First-principles data

At the r2SCAN+rVV10 level, K₄ScNp₃S₈ (R3̄m) shows an E_hull of 12 meV/atom, an E_coh of 4.91 eV atom⁻¹, a mass density of 4.67 g/cm^3 and a formation enthalpy with spin-orbit coupling of -1.919 eV atom⁻¹. According to r2SCAN+DMFT at 600 K with U = 8.1 eV, Li2AgF4 (C2/c) (u: 8.1, double counting: following, bands: r2scan, kelvin: 600) has a percentage of magnetic-ion-derived states at the poorer edge of the DMFT gap E_g, reported as 0 if E_g is zero or set by a wide band of 55 %. According to r²SCAN, Ti₃B₄ (Immm) has a formation energy of -0.99 eV atom⁻¹. According to r2SCAN+rVV10 shifted to the HSE06 gap, CrSbS₄ (C2/m) has a calculated absorption onset relative to the band gap of 0.70 eV, an E_onset (direct absorption, α = 10/μm) of 2.10 eV, an α at 589 nm (direct transitions only) of 10 per μm and a maximum theoretical PV efficiency for a 0.5-micrometer-thick absorber (direct absorption only) of 14.3 %. At the r²SCAN level, PtCu₄Zn₄ (I4/mmm) shows a formation energy of -0.19 eV atom⁻¹. According to r²SCAN, Rh₄Cu₃Ge (I4/mmm) has a modulus of elasticity in shear of 70.7 GPa, a Young's modulus (Y) of 191 GPa, a Poisson's ratio (μ) of 0.35, a mass density of 10.9 g/cm^3, a K of 214 GPa and an elastic anisotropy (universal index) of 2.5. According to r²SCAN, Sc₂Pt₅Al (Pbam) has a n(Sc 3d) per atom summed over filled states of 1.8, a Sc 3d-band center vs. E_F (occupied states) of -3.98 eV, a n(Pt 5d) per atom summed over filled states of 9.0, a Pt 5d-band center vs. E_F (occupied states) of -4.16 eV, a n(Al 3p) per atom summed over filled states of 2.4 and an Al 3p-band center vs. E_F (occupied states) of -4.59 eV. At the r²SCAN level, Zr₂TiNi₃PdAs₄ (Pm) shows a n(Pd 4d) per atom summed over filled states of 9.2, a Pd 4d-band center vs. E_F (occupied states) of -3.89 eV, a n(As 4s) per atom summed over filled states of 1.6, an As 4s-band center vs. E_F (occupied states) of -12.14 eV, a n(As 4p) per atom summed over filled states of 3.8 and an As 4p-band center vs. E_F (occupied states) of -4.31 eV.